Calculated properties

compound, symmetry, case, functional, result
BaSr₅O₆, C2/m, -, DFT-r2SCAN, linear pressure coefficient of Eg -16.2 meV/GPa; theoretical V(dE_g/dV) 1.45 eV; theoretical change in the smallest direct energy gap per unit volumetric strain 1.48 eV; incompressibility K 89.5 GPa
hafnon (hafnium silicate), -, zirconium on the silicon site, DD-RSH-CAM, "zero-phonon line for hole capture in charge state -1 7.70 eV; reorganisation energy λ for hole capture by a centre of charge -1 1.14 eV; ⟨ħω⟩ (h⁺ capture, initial q = -1) 79 meV; lower bound on the Huang–Rhys factor S for hole capture in charge state -1 14.5; classical activation energy for non-radiative capture of a hole by the defect with charge -1 9.47 eV; photoluminescence peak energy for radiative recombination of a valence-band hole with the defect in charge state -1 6.56 eV"
AgCuHgSiTe4, I-4, -, DFT-r2SCAN, formation energy per atom -0.1 eV/atom
NbSn₂Te₆, C2/m, -, DFT-HSE06, theoretical bandgap energy 0.0 eV
InSb₃Se₆, P2₁/m, -, r2SCAN+rVV10, effective mass of electrons 0.25 m_0
scandium metaphosphate (ScP₃O₉), Cc, -, DFT-r2SCAN, percentage change in lattice constant a for a volume change of 1% 0.31; Δb/b (%) per 1% ΔV/V 0.24; axial strain εc (%) at a volume strain of 1% 0.30
AgNi2AsO6, R3, "neutral As vacancy, 40-atom cell, from the pure elements", DFT-r2SCAN, ΔEf 7.5 eV
Zr₄Ni₃Al₁₆, P4/mmm, -, DFT-r2SCAN, CIE 1976 lightness 77; colour parameter a* 0.00; yellowness (b*) 0.00; colour coordinate C* (CIELAB) 0.00